First-principles data

formula & symmetry & case & theory & remark & net magnetic moment [μB/atom] \\
\hline
Ge2TeI2 & R-3m & - & r²SCAN & - & 0.00 \\
Ge2Sb2Se5 & P-3m1 & - & rev-vdW-DF2 & - & 0.00 \\
Sc3Co3Ga8 & Immm & - & r²SCAN & - & 0.00 \\
ZrFeSb & P6_3mc & - & r²SCAN & - & 0.00 \\
CdMnCr4Se8 & F-43m & cell parameters taken from MgMnCr4Se8 & mBEEF & - & 1.21 \\
V2RhAu & P4/mmm & - & r²SCAN & - & 0.00 \\
MoTeSe & P-3m1 & - & rev-vdW-DF2 & - & 0.00 \\
VMn3Ni12 & P4/mmm & - & r²SCAN & - & 0.00 \\
delafossite copper indium oxide & - & - & r²SCAN+rVV10 & - & 0.00 \\
Ra3Y2Cu2PtO10 & C2/m & - & r²SCAN & - & 0.00 \\
ZrAuZn4 & P6/mmm & - & r²SCAN & - & 0.00 \\
RhV2S6 & C2/m & - & r²SCAN+rVV10 & - & 0.00 \\
Zr2MoO6 & P-1 & - & r²SCAN+U & - & 0.22 \\
Cr6O11 & P-1 & - & r²SCAN+U+rVV10 & - & 0.82 \\
Pr4AsSe3 & I4/mmm & - & r²SCAN+rVV10 & 4f moments left out & 0.00 \\
LaIn2Se4 & R-3m & - & rev-vdW-DF2 & - & 0.00 \\
bromine trifluoride (BrF3) & Cmc2_1 & - & HSE06+D3 & - & 0.00 \\
EuOsGeSi & P2_1/m & - & r²SCAN & - & 0.00 \\
U3Sb2Te & P-3m1 & - & r²SCAN+rVV10 & - & 0.00 \\
NiFe3O6 & Cmmm & -4.5% uniaxial strain along [001], other dimensions held & HSE & doubtful: the k-mesh, or the interpolation on it, may be too coarse & 0.54 \\
Na2AgRhF8 & Cmmm & - & r²SCAN & - & 0.00 \\
CoNiCu2 & P-6m2 & - & HSE & - & 0.73 \\
Li3CrH2O2 & Cmmm & - & r²SCAN & - & 0.00 \\
Ra2CuMn(P2O7)2 & P1 & - & r²SCAN+U & - & 0.00 \\